Computed values

* BaAgSb (P6₃/mmc): r2SCAN+rVV10 net magnetic moment 0.0 μB/atom
* Pb₂HgF₆ (Immm): r2SCAN net magnetic moment 0.0 μB/atom